Computed values

Compound  Space group  Method  Result
triclinic Pb₂SnSi₃C₆  P1, triclinic  r2SCAN+rVV10+SOC  conventional cell volume 166.3 Å³; number of formula units Z 1
orthorhombic SrAg₂GaAl  Imm2, orthorhombic  rev-vdW-DF2  conventional cell volume 220.3 Å³; number of atoms in the cell 10